Calculated properties

r2SCAN gives ScMo2O6 (space group P42/mnm) a maximum local magnetic moment of 0.85 μ_B, a magnetisation μ0M of 0.34 T, an absolute spin polarisation at the Fermi level of 100 % and an energy of the lowest non-ferromagnetic order relative to the ferromagnetic state of 34 meV per magnetic atom.
r2SCAN gives KNd(SO4)2 (space group P-1, #2) (temperature: 300 K) a size of cubic forces relative to harmonic forces in per cent for classical thermal motion of 13, a percentage of the inverse lifetime of heat-carrying phonons due to four-phonon collisions of 21 and an off-diagonal contribution to lattice thermal conductivity in percent of 38.